| formula | space group | method | reflectance (450 nm) [%] | reflectance (550 nm) [%] | reflectance (633 nm) [%] | reflectance (650 nm) [%] |
|---|---|---|---|---|---|---|
| Ir4Ag2B3 | Amm2 | r2SCAN meta-GGA | 45 | 43 | 47 | 47 |
| CuGa3 | Immm | r2SCAN meta-GGA | 82 | 79 | 73 | 72 |
| YbPdIn4 | Cmcm | r2SCAN meta-GGA | 66 | 68 | 68 | 68 |
| SrPtZn4 | P-6m2 | r2SCAN meta-GGA | 49 | 63 | 68 | 68 |
| La4ZnGa2 | R-3m | r2SCAN meta-GGA | 61 | 52 | 56 | 57 |
| ZrTiB4 | Immm | r2SCAN meta-GGA | 48 | 54 | 55 | 55 |
| Fe4CoAl | P4/mmm | r2SCAN meta-GGA | 51 | 52 | 55 | 56 |
| Ta4InAlC2 | P-6m2 | r2SCAN meta-GGA | 44 | 41 | 47 | 49 |
| Mg6Cu16Si7-type Nb6Ni16Ge7 | - | r2SCAN meta-GGA | 51 | 55 | 58 | 59 |
| Ni2SnGe | P-6m2 | r2SCAN meta-GGA | 48 | 59 | 55 | 55 |
| Y3RuIn3Ge2 | P-62m | r2SCAN meta-GGA | 55 | 46 | 47 | 48 |
| CrRu3Ga2 | P4/mmm | r2SCAN meta-GGA | 55 | 54 | 58 | 58 |
| AgAu7Zn2 | I4/mmm | r2SCAN meta-GGA | 59 | 83 | 85 | 86 |
| YSc2O4 | Cmcm | r2SCAN meta-GGA | 4 | 16 | 37 | 40 |
| Ru2Ga | I4/mmm | r2SCAN meta-GGA | 64 | 59 | 58 | 59 |
| Hf2ZrTaN4 | P2/m | r2SCAN meta-GGA | 79 | 87 | 89 | 90 |